DFT results

With r2SCAN, we obtain for AgBa₃₂F₁₆O₄₈Y₁₅ [Cm, No. 8] a conventional cell volume (224 atoms) of 4157 Å³.

Calculations on BiLa₂O₆Sc [Fm3̄m, No. 225] with PBEsol yield a conventional cell volume (40 atoms) of 603.8 Å³ and a volume per atom of 15.10 Å³.